When CaSnTi2O6 (P4mm) is calculated with DFT-PBEsol, the volume of the unit cell is 124.1 Å³, the number of atoms in the cell is 10 and the volume per atom is 12.41 Å³. When Ba3FeOsO7 (Amm2) is calculated with r2SCAN+U, the conventional cell volume is 420.7 Å³ and the number of atoms in the cell is 24. We ran DFT-PBE on Sr2ZrSnO6 (P4/mmm) and found that its cell volume V is 144.1 Å³ and its number of atoms in the cell is 10. When Nb2O5 (Pmm2) is calculated with MACE-MPA-0 (machine-learned potential), the unit cell volume (14 atoms) is 183.9 Å³.